La2LuScO6 [P-6m2]
functional: SevenNet-0 (machine-learned potential)
unit cell volume: 158.0 Å³
number of atoms in the cell: 10
volume per atom: 15.80 Å³

Ti3NbRu4 [P4/mmm]
functional: r2SCAN
cell volume V (8 atoms): 117.8 Å³

ScTh2PS4 [Pmc2_1]
functional: r2SCAN
volume of the unit cell (16 atoms): 353.8 Å³

TiV2Rh9 [P-3m1]
functional: r2SCAN+SOC
volume of the conventional unit cell (Z = 1): 163.2 Å³
volume per atom: 13.60 Å³

Zn3CdSe4 [P-43m]
functional: r2SCAN
volume of the conventional unit cell: 193.5 Å³
number of formula units Z: 1

Sc6MnAs2 [P-62m]
functional: r2SCAN
conventional cell volume: 184.6 Å³
number of formula units Z: 1
volume per atom: 20.51 Å³

TiWC [P31m]
functional: HSE06
volume of the conventional unit cell: 110.9 Å³
number of atoms in the cell: 9

TmYBi2 [R-3m]
functional: r2SCAN
unit cell volume (hexagonal axes): 370.7 Å³
number of formula units Z: 3

SnSi5Ge6 [C2]
functional: PET-OMAD-S (machine-learned potential)
unit cell volume: 534.0 Å³
number of atoms in the cell: 24

Cs2NiBr5 [I4mm]
functional: PBEsol
volume of the conventional unit cell: 568.5 Å³
number of atoms in the cell: 16

C6H5FN2S2 [P21/c]
functional: r2SCAN+D3(BJ)
cell volume V (64 atoms): 701.9 Å³

HgBeF4 [I4_1/a]
functional: r2SCAN
cell volume: 268.3 Å³
number of atoms in the cell: 24
volume per atom: 11.18 Å³

HfZrTi2O8 [Amm2]
functional: PBEsol
conventional cell volume: 247.7 Å³
number of atoms in the cell: 24

Ba2PtNiZn6 [Fm-3m]
functional: PBEsol
unit-cell volume: 867.1 Å³
number of atoms in the cell: 40

V5C3P2 [R-3m]
functional: HSE06
unit-cell volume (hexagonal axes, Z = 3): 309.5 Å³

rocksalt InAs
functional: PBEsol
unit cell volume: 180.6 Å³
number of atoms in the cell: 8
volume per atom: 22.57 Å³